Calculated properties

Lu₁₂Ni₆In (Im-3) | PBE | total moment μ_tot 0.00 μB per formula unit
CuC₂N₂S₂ (P-1) | Hartree-Fock | magnetic moment 0.00 μB per formula unit
Tl₂TiGe₃O₉ (P6₃/m) | HSE06 | magnetic moment 0.00 μB/formula unit
Rb₃CrO₃ (P2₁3) | PBE+U (remark: another spin order may be lower) | magnetic moment 3.00 μB per formula unit
RbSeS₄ (P-1) | r²SCAN+rVV10 | net moment per formula unit 0.00 μB
TiV₂S₄ (C2/m) | PBEsol (remark: the magnetic order is undecided) | total moment μ_tot 0.85 μB per formula unit
Cu₃Be₂O₅ (Pmmm) | r²SCAN+U | magnetic moment per formula unit 0.00 μB
Ti2Cu2Be15 (R-3m) | r2SCAN | magnetic moment 0.00 μB per formula unit
Ca7Ag4Si4 (P-43m) | r2SCAN | net magnetic moment 0.00 μB per formula unit
MnPt₄Zn (P4/mmm) | PBEsol+SOC (remark: not the ground state) | total magnetic moment 3.88 μB per formula unit
CaCoOS (Cmc2₁) | r²SCAN+rVV10 | net moment m per formula unit 0.00 Bohr magnetons
Cs₂Hg₂F₇ (P-1) | r2SCAN | magnetic moment per formula unit 1.00 μB
Ir₂BiO₆ (P-31m) | HSE06 (remark: not the ground state) | net magnetic moment 2.85 μB/formula unit
NaLa3Al6Th4Si6O10 (R3m) | r2SCAN | net magnetic moment 0.00 μB per formula unit
Pb₃ZrF₁₀ (Pnma) | PBE0 | magnetic moment per formula unit 0.00 μB
LiCo₃C (Pm-3m) | PBE | magnetic moment 2.05 μB/formula unit